Computed values

Crystal	System	Theory	Remark	Result
a-Zr–O (33.3 at.% Zr and 66.7 at.% O)	I replacing O, mean value for the sites sampled	HSE	this method missed its lab check; a learned potential made the glass; only 2 of 6 sites gave a value	vertical defect level above E$_{v}$, charge state -1 to 0 3.99 eV; vertical charge transition level below the CBM, charge -1 to 0 1.26 eV
a-Si–O (33.3 at.% Si and 66.7 at.% O)	Ta replacing Si, mean value for the sites sampled	HSE	this method missed its lab check; a learned potential made the glass; HSE06 spreads holes too much in silica; often inside a band	vertical defect level above E$_{v}$, charge state 0 to -1 7.89 eV; vertical charge transition level below the CBM, charge 0 to -1 -0.40 eV